DFT results

r2SCAN meta-GGA predicts that TiNiGa (space group P-6m2, No. 187) has an E above hull of 69 meV per atom, an E_coh per atom of 4.57 eV atom⁻¹, an electronic DOS g(EF) of 0.48 per eV per atom, an unenhanced Sommerfeld coefficient γ of 3.36 mJ/(mol K²) and a ρ of 7.09 g/cm3.